## RbIn(SeO4)2 (R-3), at 300 K
r²SCAN results
polycrystalline lattice thermal conductivity (100 nm grain size): 1.0 W/m·K
volumetric heat capacity at constant volume: 1.93 MJ/(m³ K)